Simulation summary

1. CsSe4 (Pbcm): diffusion Monte Carlo on cohesion (with LDA's fixed nodes) cohesive energy by diffusion Monte Carlo 2.672 eV per atom
2. Si2OI6 (R-3): diffusion Monte Carlo on cohesion (with LDA's fixed nodes) cohesive energy by diffusion Monte Carlo 3.06 eV per atom